Computed values

* rhombohedral ZrFeBe2 in #166: r2SCAN unit-cell volume (hexagonal axes, 36 atoms) 453.6 Å³, volume per atom 12.60 Å³
* tetragonal InMo4O6 in #127: r2SCAN cell volume 268.6 Å³, number of atoms in the cell 22
* tetragonal MgTiNi2 in #123: r2SCAN unit cell volume 55.32 Å³, number of formula units Z 1
* rhombohedral Sr3SnSeS3 in #160: r2SCAN unit-cell volume (hexagonal axes, Z = 3) 683.0 Å³